Calculated properties

Ra₂TeF₂ in I4/mmm, no. 139 was studied in r2SCAN+rVV10 shifted to the HSE06 gap, where its n(0) equals 2.06, its ε_inf equals 4.25, its n at 589 nm equals 2.15, its optical anisotropy Δn in the long-wavelength limit equals 0.066, its Δn(589 nm) equals 0.093 and its Abbe value equals 15.